Simulation summary

| Compound | Symmetry | Method | Result |
|---|---|---|---|
| C20H20N6NiO10 | P-1 | r²SCAN+rVV10 | elastic constant C44 5.1 GPa; elastic constant C55 13.3 GPa; elastic constant C66 9.4 GPa; elastic constant C14 -4.0 GPa; elastic constant C15 7.1 GPa; elastic constant C16 -3.2 GPa |
| KCdFCl2 | P21/m | PBEsol+D3(BJ) | computed largest gap near EF 4.022 eV; computed highest occupied to lowest unoccupied eigenvalue gap 4.022 eV |